{"compound": "BiTeZr3", "space_group": "P2_1/m", "method": "r2SCAN+rVV10", "unit cell volume (10 atoms) [Å³]": 245.8}
{"compound": "Mg2O5Sc2", "space_group": "P2/m", "method": "r²SCAN", "unit cell volume [Å³]": 815.8, "number of formula units Z": 8}
{"compound": "6H-SZn", "method": "Stillinger-Weber (force field)", "unit cell volume [Å³]": 237.0, "number of atoms in the cell": 12, "volume per atom [Å³]": 19.75}
{"compound": "Ge4SeSnTe4", "space_group": "R3m", "method": "PET-OMAD-S (machine-learned potential)", "unit cell volume (hexagonal axes) [Å³]": 785.8, "number of formula units Z": 3}
{"compound": "LaNbV2Se5", "space_group": "P4/nbm", "method": "r2SCAN+rVV10", "unit cell volume (Z = 2) [Å³]": 382.7, "volume per atom [Å³]": 21.26}
{"compound": "ScTi2", "space_group": "Pmmn", "method": "r²SCAN", "unit cell volume [Å³]": 235.2, "number of formula units Z": 4}
{"compound": "CuIrZn4", "space_group": "I4/mmm", "method": "rev-vdW-DF2", "unit cell volume (Z = 2) [Å³]": 199.6}
{"compound": "CdPb4S2Te3", "space_group": "Cm", "method": "r²SCAN", "unit cell volume (20 atoms) [Å³]": 615.5}
{"compound": "AgBiK2", "space_group": "Cmcm", "method": "r2SCAN+rVV10", "unit cell volume [Å³]": 555.8, "number of formula units Z": 4}
{"compound": "Mo2O6Ta", "space_group": "Pc", "method": "r2SCAN+U", "unit cell volume [Å³]": 213.5, "number of atoms in the cell": 18}
{"compound": "BiCa2Pd2", "space_group": "C2/c", "method": "MACE-MPA-0 (machine-learned potential)", "unit cell volume [Å³]": 479.4, "number of atoms in the cell": 20}
{"compound": "HgS4Zn3", "space_group": "P-43m", "method": "GGA-PBEsol", "unit cell volume [Å³]": 164.8, "number of formula units Z": 1}
{"compound": "B2 AuCd", "space_group": "Pm-3m", "method": "GGA-PBEsol", "unit cell volume (Z = 1) [Å³]": 36.55, "volume per atom [Å³]": 18.28}
{"compound": "K2NiTiO4", "space_group": "Pca21", "method": "r2SCAN+U", "unit cell volume (Z = 8) [Å³]": 1009}
{"compound": "AlInPt4Sb2Ti4", "space_group": "I-4", "method": "HSE", "unit cell volume [Å³]": 457.1, "number of formula units Z": 2}
{"compound": "Cl6CsRbSr2", "space_group": "Cmmm", "method": "GGA-PBEsol", "unit cell volume (20 atoms) [Å³]": 670.0, "volume per atom [Å³]": 33.50}
{"compound": "F3Ir", "space_group": "R-3c", "method": "PET-MAD-S 1.6 (machine-learned potential)", "unit cell volume (hexagonal axes, 24 atoms) [Å³]": 289.9, "volume per atom [Å³]": 12.08}
{"compound": "CoRu5Ta2", "space_group": "I4/mmm", "method": "GGA-PBEsol", "unit cell volume [Å³]": 222.7, "number of atoms in the cell": 16, "volume per atom [Å³]": 13.92}
{"compound": "Mn3PtN", "space_group": "R-3m", "method": "PET-OMat-S (machine-learned potential)", "unit cell volume (hexagonal axes) [Å³]": 189.2, "number of atoms in the cell": 15}
{"compound": "alpha-CdP2", "method": "r²SCAN", "unit cell volume [Å³]": 280.2, "number of formula units Z": 4}
{"compound": "AsBa", "space_group": "Pnma", "method": "GGA-PBE", "unit cell volume (Z = 8) [Å³]": 513.3, "volume per atom [Å³]": 32.08}
{"compound": "In", "space_group": "P6_3/mmc", "method": "PET-OMat-S (machine-learned potential)", "unit cell volume [Å³]": 110.5, "number of atoms in the cell": 4}
{"compound": "Ag2NbO6Ru", "space_group": "C2", "method": "r²SCAN", "unit cell volume (Z = 2) [Å³]": 270.6}
{"compound": "C11b PdTi2", "method": "BEEF-vdW", "unit cell volume (Z = 2) [Å³]": 97.71}